Simulation summary

At the PET-OMAD-S (machine-learned potential) level, InAl4Sb5 [Imm2, #44] shows a unit cell volume of 602.0 Å³, a number of atoms in the cell of 20 and a volume per atom of 30.10 Å³.
According to DFT (PBEsol), MnTiF6 [P-1] (remark: doubtful) has a unit-cell volume of 116.3 Å³, a number of formula units Z of 1 and a volume per atom of 14.54 Å³.
According to r²SCAN+D3(BJ)-ATM, thortveitite-type scandium pyrosilicate has a cell volume V (22 atoms) of 251.6 Å³.
According to r²SCAN+rVV10, IrCu3Al2 [Cmmm, #65] has a unit cell volume (12 atoms) of 153.2 Å³.
At the PET-OMat-S (machine-learned potential) level, LuCuNO [P4/mmm, #123] shows a volume of the conventional unit cell of 47.15 Å³ and a number of atoms in the cell of 4.
At the r²SCAN+rVV10 level, ScIn3S6 [R32, #155] shows a conventional cell volume (hexagonal axes, Z = 24) of 5230 Å³.
According to r2SCAN meta-GGA, Ba2CaNbS6 [C2/m, #12] has a volume of the unit cell (20 atoms) of 517.8 Å³.
According to MACE-MPA-0 (machine-learned potential), RuTi2 [Fm-3m, #225] has a unit cell volume of 214.5 Å³ and a number of formula units Z of 4.
According to r2SCAN meta-GGA, silver aluminum diselenide [Amm2, #38] has a cell volume (32 atoms) of 800.3 Å³.
According to DFT (PBEsol), TiSi [P63/mmc] has a conventional cell volume of 58.35 Å³ and a number of formula units Z of 2.
According to PET-MAD-S 1.6 (machine-learned potential), TeMoS6 [P4/mmm] has a volume of the conventional unit cell (8 atoms) of 231.5 Å³ and a volume per atom of 28.93 Å³.
At the r²SCAN+D3(BJ)-ATM+SOC level, Li3MgRu4Zn4 [Cm, #8] shows a unit cell volume (24 atoms) of 320.3 Å³.
According to PET-OMat-S (machine-learned potential), HfZrN2 [P-6m2] has a cell volume of 47.75 Å³ and a number of atoms in the cell of 4.
At the SG4 level, CuAlSeTe [Cc] shows a volume of the conventional unit cell of 381.3 Å³, a number of formula units Z of 4 and a volume per atom of 23.83 Å³.
According to revPBE, half-Heusler MnNiSb [F-43m] has a cell volume of 213.2 Å³ and a number of atoms in the cell of 12.
At the PET-MAD-S 1.6 (machine-learned potential) level, wurtzite HgS [P63mc] shows a volume of the conventional unit cell of 104.7 Å³ and a number of formula units Z of 2.